DFT results

cubic I₃RbSn / DFT-r2SCAN / unit cell volume (5 atoms): 238.8 Å³ / volume per atom: 47.75 Å³
As₄Cs₆O₂₈U₅ (P-1, No. 2) / DFT-r2SCAN / unit cell volume: 816.6 Å³ / number of formula units Z: 1 / volume per atom: 18.99 Å³
C₂₂F₁₄ (C2/m, No. 12) / HSE06+D3 / unit cell volume: 910.9 Å³ / number of atoms in the cell: 72 / volume per atom: 12.65 Å³
BiLaO₆Ti₂ (Pmm2, No. 25) / MACE-MPA-0 (machine-learned potential) / unit cell volume (10 atoms): 145.3 Å³
rock-salt YSe (Fm-3m) / optB88-vdW / unit cell volume: 193.0 Å³ / number of atoms in the cell: 8
xenotime YPO4 (I41/amd) / MACE-MPA-0 (machine-learned potential) / unit cell volume: 296.9 Å³ / number of atoms in the cell: 24
CaMg₁₁Pd (C2/m, No. 12) / DFT-r2SCAN / unit cell volume (Z = 2): 592.0 Å³ / volume per atom: 22.77 Å³
GeSi4 (Imma) / DFT-PBEsol / unit cell volume: 410.9 Å³ / number of formula units Z: 4
Cs₂F₄O₂Te (I4/mmm, No. 139) / DFT-HSE06 (remark: doubtful: two programs disagree under PBEsol) / unit cell volume (18 atoms): 404.0 Å³
BaO₅SrY₂ (P-1, No. 2) / DFT-PBEsol / unit cell volume (Z = 2): 294.5 Å³
SiSe2 (P6222) / DFT-PBE / unit cell volume: 293.6 Å³ / number of atoms in the cell: 9 / volume per atom: 32.62 Å³
HfV₂ (R-3m, No. 166) / DFT-PBE / unit cell volume (hexagonal axes): 880.2 Å³ / number of atoms in the cell: 54
CdGeIn₂O₆ (P-6m2, No. 187) / DFT-r2SCAN / unit cell volume: 131.4 Å³ / number of formula units Z: 1
Au₃Ca₂Ga₄Pd (P-4m2, No. 115) / DFT-r2SCAN / unit cell volume: 198.1 Å³ / number of formula units Z: 1
Au2GeO3 (P21/m) / rev-vdW-DF2 / unit cell volume: 170.7 Å³ / number of atoms in the cell: 12
NaP₃Si (P-42₁m, No. 113) / DFT-HSE06 / unit cell volume (Z = 2): 209.1 Å³ / volume per atom: 20.91 Å³
Ca3Zn9Ga2 (Immm) / DFT-r2SCAN / unit cell volume: 511.6 Å³ / number of atoms in the cell: 28 / volume per atom: 18.27 Å³
GaS₄TlY₂ (R-3m, No. 166) / DFT-HSE06 / unit cell volume (hexagonal axes): 603.6 Å³ / number of formula units Z: 3
CSi₈Sn₃ (Cm, No. 8) / DFT-PBEsol / unit cell volume: 504.3 Å³ / number of formula units Z: 2
Cr2Rh3Pt4 (C2/m) / DFT-PBEsol (remark: not the ground state) / unit cell volume: 248.7 Å³ / number of formula units Z: 2
NbO₆SnSr₂ (P4/mmm, No. 123) / DFT-r2SCAN / unit cell volume: 134.1 Å³ / number of formula units Z: 1
Cl₂KTl (P4/mmm, No. 123) / optB86b-vdW / unit cell volume: 126.6 Å³ / number of formula units Z: 1
HfNTa (Pmn2₁, No. 31) / DFT-HSE06 / unit cell volume: 84.71 Å³ / number of formula units Z: 2
ordered In₀.₅Ga₀.₅N (R3m, No. 160) / optB88-vdW / unit cell volume (hexagonal axes): 339.4 Å³ / number of atoms in the cell: 24